Simulation summary

Within DFT (r2SCAN), the cadmium-tin pair (Cd_In–Sn_In) in zinc-blende InP (space group F-43m, #216) is found to have a pairing energy (isolated defects minus complex) for Cd_In (q = -1) + Sn_In (q = +1) -> (Cd_In–Sn_In) (q = 0) of 0.30 eV.
The lithium-hydrogen pair (Li_Ga–Hᵢ) in wurtzite GaN (space group P6₃mc, #186) was studied in DFT (r2SCAN), where its pairing energy (isolated defects minus complex) for Li_Ga (q = -1) + Hᵢ (q = +1) -> (Li_Ga–Hᵢ) (q = 0) equals 2.07 eV and its pairing energy (isolated defects minus complex) for Li_Ga (q = -2) + Hᵢ (q = +1) -> (Li_Ga–Hᵢ) (q = -1) equals 2.58 eV.
Within DFT (r2SCAN), the fluorine-vacancy pair (F_O–V_Si) in sinoite (Si₂N₂O) (remark: the host may rearrange around F_O–v_Si(+1); v_Si can rearrange into a lower defect) is found to have a pairing energy (isolated defects minus complex) for F_O (q = +1) + V_Si (q = 0) -> (F_O–V_Si) (q = +1) of 3.39 eV.
The lanthanum-magnesium pair (La_Hf–Mg_Hf) in HfZrO₄ (space group Pc, #7) (chemically ordered alloy) was studied in DFT (r2SCAN) (remark: the host may rearrange around La_Hf–Mg_Hf(+2); the host may rearrange around La_Hf(+1); the host may rearrange around Mg_Hf(+1); a lower state of Mg_Hf(+1) may be missing), where its pairing energy (isolated defects minus complex) for La_Hf (q = +1) + Mg_Hf (q = +1) -> (La_Hf–Mg_Hf) (q = +2) equals 0.94 eV.
The boron-magnesium pair (B_N–Mg_B) in h-BN was studied in hybrid DFT (HSE06) (remark: B_N–Mg_B(-3) has rearranged away from the named sites; B_N–Mg_B(-3) may not be converged), where its pairing energy (isolated defects minus complex) for n-type limit, E_F = E_c equals 0.10 eV.
The silicon-fluorine pair (Si_C–Fᵢ) in 4H-SiC (space group P6₃mc, #186) was studied in hybrid DFT (HSE06), where its pairing energy (isolated defects minus complex) for p-type limit, E_F = E_v equals 2.43 eV, its pairing energy (isolated defects minus complex) for E_F = E_v + E_g/2 equals 0.29 eV, its pairing energy (isolated defects minus complex) for n-type limit, E_F = E_c equals 0.29 eV and its pairing energy (isolated defects minus complex) for neutral defects equals 1.50 eV.
Within hybrid DFT (HSE06), Si on Hf's site next to Zr on Hf's site in monoclinic HfO2 (space group P21/c) (remark: some electrons of Si_Hf–Zr_Hf(-2) may be the host's own; some electrons of Si_Hf(-2) may be the host's own) is found to have a pairing energy (isolated defects minus complex) for Si_Hf (q = -2) + Zr_Hf (q = 0) -> (Si_Hf–Zr_Hf) (q = -2) of 0.04 eV.
The germanium-strontium pair (Ge_Zr–Sr_Zr) in monoclinic ZrO₂ (space group P2₁/c, #14) was studied in hybrid DFT (HSE06) (remark: the host may rearrange around Ge_Zr–Sr_Zr(0); the host may rearrange around Sr_Zr(0)), where its pairing energy (isolated defects minus complex) for neutral defects equals 1.21 eV.
C on Al's site next to Ca on Al's site in alpha-Al2O3 (space group R-3c) was studied in DFT (r2SCAN) (remark: the host may rearrange around C_Al(-2)), where its pairing energy (isolated defects minus complex) for C_Al (q = -2) + Ca_Al (q = -1) -> (C_Al–Ca_Al) (q = -3) equals 0.14 eV.
The arsenic-boron pair (As_Si–B_Si) in alpha-quartz SiO₂ (space group P3₂21, #154) was studied in hybrid DFT (HSE06), where its pairing energy (isolated defects minus complex) for As_Si (q = +1) + B_Si (q = 0) -> (As_Si–B_Si) (q = +1) equals 0.25 eV and its pairing energy (isolated defects minus complex) for As_Si (q = +1) + B_Si (q = -1) -> (As_Si–B_Si) (q = 0) equals 1.42 eV.
Be on Ga's site next to Ca on Ga's site in beta-Ga2O3 (space group C2/m) was studied in DFT (r2SCAN) (remark: the host may rearrange around Be_Ga–Ca_Ga(+1)), where its pairing energy (isolated defects minus complex) for Be_Ga (q = +1) + Ca_Ga (q = 0) -> (Be_Ga–Ca_Ga) (q = +1) equals 0.74 eV.
Ti on Hf's site next to a vacancy of O in HfSiO4 (space group I41/amd) was studied in DFT (r2SCAN) (remark: some electrons of Ti_Hf–v_O(-3) may be the host's own), where its pairing energy (isolated defects minus complex) for Ti_Hf (q = -1) + V_O (q = -2) -> (Ti_Hf–V_O) (q = -3) equals 0.47 eV.
Within hybrid DFT (HSE06), Al on Y's site next to Ca on Y's site in cubic Y2O3 (space group Ia-3) is found to have a pairing energy (isolated defects minus complex) for E_F = E_v + E_g/2 of 0.11 eV, a pairing energy (isolated defects minus complex) for n-type limit, E_F = E_c of -0.24 eV and a pairing energy (isolated defects minus complex) for neutral defects of 0.77 eV.
Within hybrid DFT (HSE06), the carbon-vacancy pair (C_N–V_N) in β-Si₃N₄ is found to have a pairing energy (isolated defects minus complex) for p-type limit, E_F = E_v of -0.86 eV, a pairing energy (isolated defects minus complex) for E_F = E_v + E_g/2 of 1.19 eV, a pairing energy (isolated defects minus complex) for n-type limit, E_F = E_c of -1.13 eV and a pairing energy (isolated defects minus complex) for neutral defects of 2.02 eV.
Within hybrid DFT (HSE06), the nitrogen-silicon pair (N_O–Si_Ga) in InGaZnO₄ (space group P2/m, #10) (chemically ordered alloy) is found to have a pairing energy (isolated defects minus complex) for N_O (q = +1) + Si_Ga (q = +1) -> (N_O–Si_Ga) (q = +2) of 0.27 eV, a pairing energy (isolated defects minus complex) for N_O (q = 0) + Si_Ga (q = +1) -> (N_O–Si_Ga) (q = +1) of 0.02 eV and a pairing energy (isolated defects minus complex) for N_O (q = -1) + Si_Ga (q = +1) -> (N_O–Si_Ga) (q = 0) of 0.64 eV.
Within DFT (r2SCAN), C on S's site next to O on S's site in 2H-MoS2 (space group P63/mmc) (remark: C_S–O_S(0) has its parts in two layers) is found to have a pairing energy (isolated defects minus complex) for C_S (q = 0) + O_S (q = 0) -> (C_S–O_S) (q = 0) of 0.01 eV.
Within hybrid DFT (HSE06), the calcium-vacancy pair (Ca_Al–V_Al) in wurtzite AlN (space group P6₃mc, #186) (remark: the host may rearrange around Ca_Al–v_Al(-1); Ca_Al–v_Al can rearrange into a lower defect; v_Al can rearrange into a lower defect) is found to have a pairing energy (isolated defects minus complex) for Ca_Al (q = -1) + V_Al (q = 0) -> (Ca_Al–V_Al) (q = -1) of 0.42 eV.
The nitrogen-titanium pair (N_O–Ti_Mg) in MgO (space group Fm-3m, #225) was studied in DFT (r2SCAN), where its pairing energy (isolated defects minus complex) for N_O (q = 0) + Ti_Mg (q = +2) -> (N_O–Ti_Mg) (q = +2) equals 0.37 eV, its pairing energy (isolated defects minus complex) for N_O (q = -1) + Ti_Mg (q = +2) -> (N_O–Ti_Mg) (q = +1) equals 2.44 eV, its pairing energy (isolated defects minus complex) for N_O (q = -1) + Ti_Mg (q = +1) -> (N_O–Ti_Mg) (q = 0) equals 1.47 eV and its pairing energy (isolated defects minus complex) for N_O (q = -1) + Ti_Mg (q = 0) -> (N_O–Ti_Mg) (q = -1) equals 0.25 eV.
The antimony-vacancy pair (Sb_Si–V_Ge) in zinc-blende SiGe (chemically ordered alloy) was studied in hybrid DFT (HSE06) (remark: Sb_Si–v_Ge(-1) can rearrange into a lower defect; Sb_Si–v_Ge can rearrange into a lower defect; v_Ge(-2) can rearrange into a lower defect), where its pairing energy (isolated defects minus complex) for Sb_Si (q = +1) + V_Ge (q = -2) -> (Sb_Si–V_Ge) (q = -1) equals 1.90 eV.
Within hybrid DFT (HSE06), the calcium-vacancy pair (Ca_La–V_Al) in rhombohedral perovskite LaAlO₃ (remark: the host may rearrange around Ca_La–v_Al(0); a level of Ca_La–v_Al may be missing) is found to have a pairing energy (isolated defects minus complex) for neutral defects of 1.76 eV.
Within DFT (r2SCAN), the chlorine-phosphorus pair (Cl_Se–P_Se) in 2H-WSe₂ (space group P6₃/mmc, #194) is found to have a pairing energy (isolated defects minus complex) for Cl_Se (q = +1) + P_Se (q = -1) -> (Cl_Se–P_Se) (q = 0) of 0.49 eV.